Ga1 O4 Sr1 Y1 (space group #107) / DFT (PBEsol) / volume of the unit cell 173.7 Å³ / number of formula units Z 2
B2 Co1 Fe1 (space group #26) / r2SCAN meta-GGA / volume of the unit cell 62.32 Å³ / number of atoms in the cell 8 / volume per atom 7.790 Å³
Hf1 O6 Sr2 Ti1 (space group #87) / MACE-MPA-0+D3(BJ) (machine-learned potential) / conventional cell volume (20 atoms) 256.8 Å³ / volume per atom 12.84 Å³
CdHg4S2Se3 (space group Imm2) / PET-MAD-S 1.6 (machine-learned potential) / volume of the conventional unit cell 562.2 Å³ / number of formula units Z 2
C2 Ge1 Nb2 Sn1 (space group #119) / DFT (PBEsol) / cell volume 207.0 Å³ / number of formula units Z 2
CaLaZnIn (space group F-43m) / AM05 / unit cell volume 431.9 Å³ / number of atoms in the cell 16 / volume per atom 26.99 Å³
Co1 Ta1 (space group #51) / HSE06 hybrid DFT / unit cell volume 55.32 Å³ / number of formula units Z 2
Al1 N4 Sc1 Y2 (space group #99) / MACE-MPA-0 (machine-learned potential) / cell volume 102.4 Å³ / number of formula units Z 1 / volume per atom 12.81 Å³
Sc2MgSn3 (space group C2/c) / r2SCAN meta-GGA / unit cell volume (Z = 4) 550.1 Å³ / volume per atom 22.92 Å³
Ag2 Br4 Cl2 Hf1 (space group #12) / HSE06+D3 / conventional cell volume (Z = 2) 520.2 Å³
Al1 Bi2 Cr1 O6 (space group #7) / r2SCAN+U / unit-cell volume 231.2 Å³ / number of atoms in the cell 20 / volume per atom 11.56 Å³
CaCuN (space group P42/mmc) / r2SCAN meta-GGA / volume of the unit cell (6 atoms) 90.66 Å³
C2 Gd1 Rh1 (space group #76) / PBE+U / cell volume (Z = 4) 226.6 Å³
rock-salt CaO (space group Fm-3m) / rev-vdW-DF2 / volume of the conventional unit cell (Z = 4) 109.9 Å³ / volume per atom 13.74 Å³
Ba3 Lu4 O9 (space group #155) / r2SCAN+D3(BJ) / unit cell volume (hexagonal axes) 768.5 Å³ / number of atoms in the cell 48
2H-NbSe2 (space group P63/mmc) / r2SCAN+D3(BJ) / unit-cell volume (6 atoms) 133.8 Å³ / volume per atom 22.30 Å³
Ge5 Si1 Ti3 (space group #5) / HISS / volume of the conventional unit cell 271.3 Å³ / number of formula units Z 2
Ta4C2PS (space group P-6m2) / r2SCAN meta-GGA / unit-cell volume (Z = 1) 108.5 Å³
CaCdSi2N4 (space group I-4) / DFT (PBEsol) / unit cell volume (Z = 2) 190.3 Å³
Pd8 Si1 (space group #139) / r2SCAN meta-GGA / cell volume 262.8 Å³ / number of formula units Z 2
O12 Rb2 Se4 Zn3 (space group #14) / r2SCANh / cell volume V 1474 Å³ / number of formula units Z 4
Co4 Fe4 Mn1 Ni1 (space group #99) / MEAM (force field) / unit-cell volume 115.5 Å³ / number of atoms in the cell 10 / volume per atom 11.55 Å³
SrAg3Bi2 (space group C2/m) / r2SCAN+rVV10 / cell volume 602.9 Å³ / number of formula units Z 4
In1 N1 Zr1 (space group #156) / r2SCAN meta-GGA / cell volume 1304 Å³ / number of formula units Z 26
calcite-type vanadium(III) borate (space group #167) / r2SCAN meta-GGA / cell volume (hexagonal axes, Z = 6) 268.5 Å³ / volume per atom 8.950 Å³
Al2S3 (space group R-3c) / r2SCAN meta-GGA / volume of the conventional unit cell (hexagonal axes, 30 atoms) 517.2 Å³
Pb1 Se2 Sn1 (space group #123) / DFT (PBE) / unit cell volume 115.4 Å³ / number of atoms in the cell 4 / volume per atom 28.85 Å³
Be2 K1 Sb2 (space group #139) / r2SCAN meta-GGA / cell volume 238.8 Å³ / number of formula units Z 2
S1 Sn1 Te1 (space group #24) / DFT (PBEsol) / unit cell volume (Z = 4) 393.8 Å³
Hf1 Pt1 Te4 (space group #12) / rev-vdW-DF2 / volume of the conventional unit cell (12 atoms) 345.0 Å³
Co4 In2 Nb1 Ta1 (space group #123) / r2SCAN meta-GGA / unit cell volume 119.1 Å³ / number of formula units Z 1
Li4 O4 W1 (space group #139) / DFT-LDA / cell volume (Z = 2) 183.0 Å³